Computed values

- Ga2YSr (space group P4/mmm): DFT-r2SCAN cell volume 103.1 Å³, number of formula units Z 1, volume per atom 25.77 Å³
- beta-NaN3: DFT-r2SCAN unit cell volume (hexagonal axes, 12 atoms) 170.2 Å³, volume per atom 14.18 Å³
- NaCsSe (space group P4/nmm): DFT-r2SCAN unit-cell volume 202.4 Å³, number of atoms in the cell 6
- Bi2SnCdK2 (space group P3m1): PET-MAD-S 1.6 (machine-learned potential) unit cell volume 241.8 Å³, number of formula units Z 1
- La2SnSe (space group R-3m): DFT-r2SCAN unit-cell volume (hexagonal axes, 12 atoms) 390.0 Å³
- Zn2PdY3 (space group P4/mmm): DFT-r2SCAN volume of the conventional unit cell (Z = 1) 132.9 Å³, volume per atom 22.15 Å³
- Ga2Al3InN6 (space group Cm): PET-OMAD-S (machine-learned potential) cell volume 275.9 Å³, number of atoms in the cell 24
- Janus SnSSe: PBE+D3(BJ) conventional cell volume 72.10 Å³, number of atoms in the cell 3